According to r2SCAN+rVV10, 1T-manganese(IV) oxide (P-3m1, #164) has an E(lowest collinear) − E(spin spiral) of 0.8 meV per magnetic atom, a twist rate of the spin spiral of 256 ° per nm, a spin-spiral period of 14 angstrom and an angle away from parallel or antiparallel alignment for the spiral's nearest rotating spins of 73 deg.